{"compound": "cubic Ga4PSb3", "space_group": "P-43m", "method": "PET-MAD-S 1.6 (machine-learned potential)", "unit cell volume [Å³]": 212.3, "number of formula units Z": 1, "volume per atom [Å³]": 26.53}